DFT results

## cubic B1 Sn1 Tb3 (space group Pm-3m)
r²SCAN results
density: 7.92 g/cm³
energy above competing phases: 69 meV/atom
states at Fermi level: 0.26 per eV per atom

## cubic Li1 Rb2 Sb1 (space group F-43m)
MACE-MPA-0+D3(BJ) (machine-learned potential) results
volume: 32 Å³ per atom

## rhombohedral BiI3, I-site vacancy (V_I), equilibrated with the crystal's decomposition phases
r²SCAN+rVV10 with HSE06 band edges results
remark: further charges may be stable
formation energy with Fermi level at valence band top (charge +1): -0.53 eV
formation energy with Fermi level at valence band top (charge 0): 1.26 eV
formation energy with Fermi level at valence band top (charge -1): 2.83 eV

## Al1 N1, Li-O pair (Li_Al–O_N)
r²SCAN results
binding energy (positive if they attract) (Li_Al(0) + O_N(+1) → Li_Al–O_N(+1)): 1.00 eV
binding energy (positive if they attract) (Li_Al(-1) + O_N(+1) → Li_Al–O_N(0)): 1.53 eV
binding energy (positive if they attract) (Li_Al(-2) + O_N(+1) → Li_Al–O_N(-1)): 2.10 eV

## orthorhombic Sb2 Sc3 Te1 (space group Immm)
r²SCAN+rVV10 results
remark: metallic, and in good metals electrons carry most of the heat
electronic thermal conductivity by Wiedemann Franz at 300 K (r2SCAN): 35 W/(m K)
bulk over shear modulus: 1.62
longitudinal sound speed: 4.83 km/s
transverse sound speed: 2.81 km/s
mean sound speed: 3.12 km/s
Debye temperature: 317 K
minimum lattice thermal conductivity: 0.68 W/(m K)

## trigonal ordered In0.5Al0.5N (space group P3m1)
r²SCAN results
lowest optical phonon at the zone centre (negative if imaginary): 151.5 cm⁻¹
mean lattice thermal conductivity at 300 K: 92.22 W/(m K)
lattice thermal conductivity across the c axis at 300 K: 100.3 W/(m K)
lattice thermal conductivity along the c axis at 300 K: 75.99 W/(m K)
mean lattice thermal conductivity at 300 K with a single isotope of each element: 93.20 W/(m K)

## monoclinic Cu1 La1 Se1 Te1 (space group P21/c)
r²SCAN+rVV10 results
calculated least direct gap: 0.67 eV
calculated band gap with spin-orbit coupling: 0.51 eV

## NbW5Mo (space group Fmm2), +1% biaxial strain in the (010) plane
HSE results
density of states within about 0.2 eV of the Fermi level: 0.331 states/eV per atom

## tetragonal Br1 Eu1 H1 (space group P4/nmm)
r²SCAN results
effective density of valence states at 300 K: 5.4e+21 per cm³
distance to the next valence band of its spin: 0.00 eV
distance to the valence top of the other spin: 2.93 eV

## Zr2CSe MAX phase (space group P63/mmc)
r²SCAN results
shear modulus: 110 GPa
Young's modulus: 269 GPa
Poisson ratio: 0.22
density: 6.88 g/cm³
hydrostatic bulk modulus: 159 GPa
universal anisotropy index: 0.08

## tetragonal AlGaAs2(100) [zincblende (110)] with a cubic RuAl(100) overlayer
r²SCAN+rVV10 with HSE06 band edges results
remark: this method failed a lab check: a barrier's change between two metals on one substrate
electron barrier: 0.94 eV
hole barrier: 0.81 eV

## trigonal Cl6 Cr1 Tl1 Zn1 (space group P312)
r²SCAN+U+rVV10 results
energy above hull: 42 meV/atom
density: 3.76 g/cm³
formation energy with spin-orbit coupling: -1.299 eV/atom